Q: What does GGA-PBEsol give for RbAgC2 in P4/mmm?
A: The lowest q = 0 optical phonon frequency ν$_{opt}$ (minus sign if imaginary) is 41.70 cm^-1, the average high-frequency dielectric constant is 3.390, the long-wavelength index of refraction (isotropic average) is 1.841 and the birefringence (n$_e$ − n$_o$) is 0.509.

Q: What does PET-OMat-S (machine-learned potential) give for In2Ga3BP6 in Pmm2?
A: The ΔH$_f$ is -0.19 eV atom⁻¹.

Q: What does r²SCAN give for a Te$_\text{Sb}$ center (site 3 of 3) in AlAsGa$_6$Sb$_6$ in Imm2, #44 (1 out of 12)?
A: The a-axis length is 4.312 Å, the b is 30.24 Å, the c lattice constant is 6.090 Å, the mean distance between the dopant and its 4 nearest neighbours is 2.760 Å and the atomic volume change ΔΩ/Ω$_0$ is 1.527 %.

Q: What does r²SCAN give for CuLaO$_3$ in Pbcm, #57 (at T = 600 K)?
A: The median mean free path of heat carriers is 36 nm, the v$_{median}$ of heat-carrying phonons is 2.7 km/s and the median heat-carrier lifetime is 9.1 ps.

Task: estimate the r2SCAN+rVV10 result for Pnma TiSi(001) deposited on P$\bar{4}$2$_1$m BaSe$_3$(100) (remark: this method failed a lab check: work of separation).
Answer: work of separation per unit area 1.76 J/m2

Task: estimate the r²SCAN result for AcNiZn in P$\bar{6}$m2, #187.
Answer: imaginary part of the dielectric constant due to interband transitions at 0.5 eV 51, imaginary part of the dielectric constant due to interband transitions at 0.75 eV 51, imaginary part of the dielectric constant due to interband transitions at 1 eV 47, imaginary part of the dielectric constant due to interband transitions at 1.25 eV 41, imaginary part of the dielectric constant due to interband transitions at 1.5 eV 26 and imaginary part of the dielectric constant due to interband transitions at 2 eV 20

Q: What does r²SCAN give for Sb$_2$ScZn in Cm, #8?
A: The elastic stiffness C11 is 102 GPa, the elastic stiffness C12 is 40.8 GPa, the elastic stiffness C13 is 53.3 GPa, the elastic stiffness C22 is 102 GPa, the elastic stiffness C23 is 49.5 GPa and the elastic stiffness C33 is 106 GPa.

Q: What does r²SCAN give for Ni2PdSi in Cmcm?
A: The ΔH$_f$ is -0.45 eV atom⁻¹.